formula & symmetry & system & theory & remark & result \\
\hline
Ba₂Mo₃O₁₀ & C2/m, no. 12 & - & r2SCAN+U & - & isochoric heat capacity (50 K) 63 J/(mol K); isochoric heat capacity (100 K) 138 J/(mol K); isochoric heat capacity (200 K) 237 J/(mol K); isochoric heat capacity (298 K) 290 J/(mol K); isochoric heat capacity (600 K) 346 J/(mol K); isochoric heat capacity (1000 K) 363 J/(mol K) \\
ZrFe₂B₄ & Immm, no. 71 & - & PBEsol+DMFT & - & electronic heat capacity coefficient γ 31.745 mJ/(mol K²) \\
Zr2TiAuN & P4/mmm & - & r2SCAN & - & energy above hull 35 meV/atom; cohesive energy 5.97 eV/atom; states at Fermi level 0.44 per eV per atom; unenhanced Sommerfeld coefficient 5.20 mJ/(mol K²); density 8.93 g/cm³; formation energy with spin-orbit coupling -1.131 eV/atom \\
clinopyroxene CaZnGe₂O₆ & C2/c, no. 15 & - & r2SCAN & - & isochoric heat capacity (50 K) 27 J/(mol K); isochoric heat capacity (100 K) 80 J/(mol K); isochoric heat capacity (200 K) 151 J/(mol K); isochoric heat capacity (298 K) 187 J/(mol K); isochoric heat capacity (600 K) 229 J/(mol K); isochoric heat capacity (1000 K) 241 J/(mol K) \\
Fe₃SnGe & - & (101̄1)-oriented slab, about 8 Å thick (on the ordered crystal's own axes), with Os for the outermost Fe & PBEsol+DMFT & - & electronic heat capacity coefficient γ 93.00 mJ/(mol K²) \\
La₃Zn₄Al₂ & C2/m, no. 12 & - & r2SCAN & - & energy above hull 32 meV/atom; cohesive energy 3.19 eV/atom; states at Fermi level 0.56 per eV per atom; unenhanced Sommerfeld coefficient 11.79 mJ/(mol K²); density 5.73 g/cm³ \\
WCrMn₂Fe₂Al₂ & P4̄m2, no. 115 & - & r2SCAN & - & energy above hull 112 meV/atom; cohesive energy 4.37 eV/atom; states at Fermi level 0.83 per eV per atom; unenhanced Sommerfeld coefficient 15.76 mJ/(mol K²); density 7.83 g/cm³; formation energy with spin-orbit coupling -0.058 eV/atom \\
Li₂MnVSe₄ & P2/m, no. 10 & - & r2SCAN & - & energy above hull 12 meV/atom; cohesive energy 3.73 eV/atom; states at Fermi level 0.33 per eV per atom; unenhanced Sommerfeld coefficient 6.24 mJ/(mol K²); density 4.80 g/cm³ \\
Zr₂TiZnC & P4/mmm, no. 123 & - & r2SCAN & - & energy above hull 73 meV/atom; cohesive energy 5.55 eV/atom; states at Fermi level 0.33 per eV per atom; unenhanced Sommerfeld coefficient 3.90 mJ/(mol K²); density 6.01 g/cm³ \\
Hf₆NiTe₂ & P6̄2m, no. 189 & - & r2SCAN & - & energy above hull 0.0 meV/atom; cohesive energy 5.77 eV/atom; states at Fermi level 0.44 per eV per atom; unenhanced Sommerfeld coefficient 9.36 mJ/(mol K²); density 12.52 g/cm³; formation energy with spin-orbit coupling -0.501 eV/atom \\
Sr₈AuN₄ & R3̄m, no. 166 & - & r2SCAN+rVV10 & - & energy above hull 0.0 meV/atom; cohesive energy 3.70 eV/atom; states at Fermi level 0.22 per eV per atom; unenhanced Sommerfeld coefficient 6.8 mJ/(mol K²); density 4.34 g/cm³; formation energy with spin-orbit coupling -0.733 eV/atom \\
Ti₂PdN & R3m, no. 160 & - & r2SCAN & - & energy above hull 69 meV/atom; cohesive energy 5.79 eV/atom; states at Fermi level 0.75 per eV per atom; unenhanced Sommerfeld coefficient 7.04 mJ/(mol K²); density 7.09 g/cm³ \\
CaNi₂O₄ & Pnma, no. 62 & - & PBEsol, harmonic & - & ratio of the lowest phonon gap's upper edge to its lower (1 if there is no gap) by PBEsol 1; zero-point energy by PBEsol 63.2 meV per atom; vibrational entropy at 298 K by PBEsol 123.2 J/(mol K); harmonic heat capacity per volume at 298 K by PBEsol 3.43 MJ/(m³·K) \\
RuNi & Pmmn, no. 59 & - & PBEsol+DMFT & - & electronic heat capacity coefficient γ 6.734 mJ/(mol K²) \\
IrCoCuAl (110) surface & F4̄3m, no. 216 & 6.2 Å film & PBEsol+DMFT & - & electronic heat capacity coefficient γ 27.240 mJ/(mol K²) \\
Ti₂W₂C₃ & C2/m, no. 12 & - & PBEsol+DMFT & - & electronic heat capacity coefficient γ 5.558 mJ/(mol K²) \\
Y₈Ga₃Se₄S & R3̄m, no. 166 & - & r2SCAN & - & energy above hull 46 meV/atom; cohesive energy 4.99 eV/atom; states at Fermi level 0.29 per eV per atom; unenhanced Sommerfeld coefficient 10.9 mJ/(mol K²); density 5.39 g/cm³ \\
ScTi₂Pd₂In₃ & Amm2, no. 38 & - & r2SCAN & - & energy above hull 33 meV/atom; cohesive energy 4.14 eV/atom; states at Fermi level 0.64 per eV per atom; unenhanced Sommerfeld coefficient 12.00 mJ/(mol K²); density 7.71 g/cm³ \\
Ba₁₂Hf₆Zr₅TiO₃₆ & Pmmm, no. 47 & - & r2SCAN, harmonic & - & ratio of the lowest phonon gap's upper edge to its lower (1 if there is no gap) by r2SCAN 1.02; zero-point energy by r2SCAN 52.5 meV per atom; vibrational entropy at 298 K by r2SCAN 1518 J/(mol K) \\
BaCaAgBi & F4̄3m, no. 216 & - & r2SCAN+rVV10 & - & vibrational entropy (50 K) 49.6 J/(mol K); vibrational entropy (100 K) 103.6 J/(mol K); vibrational entropy (200 K) 168.4 J/(mol K); vibrational entropy (298 K) 207.2 J/(mol K); vibrational entropy (600 K) 276.4 J/(mol K); vibrational entropy (1000 K) 327.2 J/(mol K) \\
Ta₃S₅ & P1, no. 1 & - & r2SCAN & - & energy above hull 0.0 meV/atom; cohesive energy 6.07 eV/atom; states at Fermi level 0.06 per eV per atom; unenhanced Sommerfeld coefficient 1.12 mJ/(mol K²); density 8.05 g/cm³; formation energy with spin-orbit coupling -1.236 eV/atom \\
V₅TcSi₂ & P4̄m2, no. 115 & - & r2SCAN & - & energy above hull 0.0 meV/atom; cohesive energy 5.49 eV/atom; states at Fermi level 0.45 per eV per atom; unenhanced Sommerfeld coefficient 8.56 mJ/(mol K²); density 6.63 g/cm³ \\
Pt₅AlP & P4/mmm, no. 123 & - & r2SCAN & - & energy above hull 0.0 meV/atom; cohesive energy 5.72 eV/atom; states at Fermi level 0.12 per eV per atom; unenhanced Sommerfeld coefficient 2.03 mJ/(mol K²); density 16.4 g/cm³; formation energy with spin-orbit coupling -0.620 eV/atom \\
Zr9Zn4O3 & P63/mmc & - & r2SCAN & - & energy above hull 11 meV/atom; cohesive energy 5.37 eV/atom; states at Fermi level 0.53 per eV per atom; unenhanced Sommerfeld coefficient 19.8 mJ/(mol K²); density 7.09 g/cm³ \\
NaHgAsO4 & Cmcm & - & r2SCAN, harmonic, at constant volume & - & harmonic heat capacity at 298 K by r2SCAN 136.5 J/(mol K) \\
LaRuIrB₂ & I4̄m2, no. 119 & - & PBEsol+DMFT & - & electronic heat capacity coefficient γ 2.595 mJ/(mol K²) \\
Hf₂Ir₂Co₂InSi & P4̄m2, no. 115 & - & PBEsol+DMFT & - & electronic heat capacity coefficient γ 22.744 mJ/(mol K²) \\
BeSiAsP & Cc, no. 9 & - & r2SCAN, harmonic, at constant volume & - & harmonic heat capacity at 298 K by r2SCAN 78.0 J/(mol K) \\
Mg₂Ta₂FeCoIr₂ & P4̄m2, no. 115 & - & r2SCAN & - & energy above hull 63 meV/atom; cohesive energy 5.76 eV/atom; states at Fermi level 0.40 per eV per atom; unenhanced Sommerfeld coefficient 7.44 mJ/(mol K²); density 12.82 g/cm³; formation energy with spin-orbit coupling -0.387 eV/atom \\
Mg₂ZrPt₅ & I4/mmm, no. 139 & - & r2SCAN & - & energy above hull 48 meV/atom; cohesive energy 5.66 eV/atom; states at Fermi level 0.33 per eV per atom; unenhanced Sommerfeld coefficient 6.24 mJ/(mol K²); density 14.58 g/cm³; formation energy with spin-orbit coupling -0.933 eV/atom \\
CaYIr2Al & Imm2 & - & r2SCAN & - & energy above hull 0.0 meV/atom; cohesive energy 5.65 eV/atom; states at Fermi level 0.51 per eV per atom; unenhanced Sommerfeld coefficient 5.95 mJ/(mol K²); density 8.89 g/cm³; formation energy with spin-orbit coupling -0.826 eV/atom \\
amorphous germanium-arsenic-tellurium-selenium (24 at.% Ge, 31 at.% As, 8 at.% Te and 37 at.% Se) & - & - & r2SCAN+rVV10 & a learned potential made the glass & vibrational entropy at 300 K 4.80 k_B per atom; zero-point energy 27.4 meV/atom \\